Calculated properties

At the hybrid DFT (HSE06) level, VO in Pmmn shows a Λ at κ_cum/κL = 0.5 (HSE06 phonon BTE, 300 K) of 69.8 nm and a proportion of heat-carrying phonon scattering due to 4-phonon interactions at 300 K (Peierls-Boltzmann equation, HSE06 hybrid functional) of 6.4 %.